Simulation summary

TaCu2Zn3 [P4/mmm]
functional: PET-OMat-S (machine-learned potential)
unit cell volume (Z = 1): 84.14 Å³

Cs2S2Se3 [#36]
functional: r²SCAN+rVV10
unit cell volume (28 atoms): 887.6 Å³
volume per atom: 31.70 Å³

CsN6Zr5 [#164]
functional: r²SCAN+rVV10
unit cell volume (Z = 1): 164.3 Å³

O4VW [#51]
functional: PBE
unit cell volume: 209.7 Å³
number of atoms in the cell: 12